DFT results

r²SCAN run on non-crystalline Al0.48Si0.45Y0.07O1.725 (remark: a learned potential made the glass) finished: formation energy = -3.054 eV per atom
r²SCAN run on non-crystalline Si0.53La0.29Al0.18O1.765 (remark: a learned potential made the glass) finished: formation energy = -3.196 eV per atom
r²SCAN+D3 run on non-crystalline As25Ga12Se13.2Si16Te33.8 (remark: a learned potential made the glass) finished: formation energy = -0.097 eV per atom